DFT results

MgZnO2 (space group Pmmn)
functional: LDA
unit cell volume: 73.74 Å³
number of formula units Z: 2

SrB2O3F2 (space group P21/c)
functional: r²SCAN
unit cell volume (32 atoms): 316.5 Å³
volume per atom: 9.890 Å³